Calculated properties

[r2SCAN+rVV10] Br1 I1 Pb1 (space group Pnma), small hole polaron: trapping energy = 0.27 eV, energy level above the valence band maximum = 1.31 eV, energy cost of the lattice distortion = 1.04 eV
[r2SCAN meta-GGA] Bi3Ga5O12 (space group Ia-3d), self-trapped hole: trapping energy = 0.39 eV, energy level above the valence band maximum = 1.13 eV, energy cost of the lattice distortion = 0.74 eV, barrier height for site-to-site hopping = 0.14 eV
[r2SCAN meta-GGA] Mg2 S2 Se1 Zn1 (space group Cmc2_1), electron self-trapping (remark: no self-trapped carrier was found): trapping energy = 0.00 eV
[r2SCAN meta-GGA] Ba2 O3 Sr1 (space group Immm), electron self-trapping (remark: no self-trapped carrier was found): trapping energy = 0.00 eV
[r2SCAN+rVV10] ordered Hf0.75Zr0.25S2 (space group R-3m), electron self-trapping (remark: no self-trapped carrier was found): trapping energy = 0.00 eV
[r2SCAN meta-GGA] X1-Lu2SiO5, electron self-trapping: trapping energy = 0.15 eV, trap level below the conduction band edge = 1.52 eV, energy cost of the lattice distortion = 1.37 eV, barrier height for site-to-site hopping = 0.10 eV
[r2SCAN meta-GGA] P2Te2O9 (space group Cc), self-trapped hole: trapping energy = 0.86 eV, energy level above the valence band maximum = 2.11 eV, energy cost of the lattice distortion = 1.25 eV, barrier height for site-to-site hopping = 0.39 eV